V12IrPt3 (Pmmm), 193Ir Mössbauer spectrum | r²SCAN | isomer shift against Ir metal (Ir): 2.38 mm/s
MgTi3N (Pm-3m) | anisotropic Eliashberg theory in r2SCAN | superconducting temperature by anisotropic Eliashberg theory in r2SCAN, with any correction for spin-orbit coupling: 0.2 K
CsRbGeSe3 (C2/m) | r2SCAN+rVV10 | formation energy: -1.05 eV per atom
Sr2Ag4GaAl3 (P-4m2) | r²SCAN (remark: metallic, and in good metals electrons carry most of the heat) | bulk over shear modulus: 2.79 | longitudinal sound speed: 4.00 km/s | transverse sound speed: 1.97 km/s | mean sound speed: 2.21 km/s | Debye temperature: 235 K | minimum lattice thermal conductivity: 0.56 W/(m K)